DFT results

Compound & Symmetry & Method & Seebeck coefficient calculated with AMSET at 600 K and an electron concentration of 10¹⁹ cm⁻³ [μV K⁻¹] & Polar optical phonon scattering rate of electrons in the pure crystal at 600 K [per ps] \\
\hline
As2Se3 & Pnma, #62 & AMSET without the carriers' screening of phonons (r2SCAN's bands fitted to HSE06's, with spin-orbit coupling) & -364 & 149.5 \\